Computed values

crystal & symmetry & case & theory & result \\
\hline
trigonal MgBr$_2$(0001) on benitoite-type BaTiSi$_3$O$_9$(0001) & - & - & r2SCAN+rVV10 with HSE06 band edges & VBO (film − the substrate) 0.26 eV; CBO (film − the substrate) 0.65 eV \\
orthorhombic BiInS$_3$ & Pnma & mobile holes (h⁺) & HSE06+SOC & peak relaxation-time-normalized power factor at 300 K 18 ×10¹⁰ W/(m K² s); peak relaxation-time-normalized power factor at 600 K 36 ×10¹⁰ W/(m K² s); peak relaxation-time-normalized power factor at 900 K 46 ×10¹⁰ W/(m K² s) \\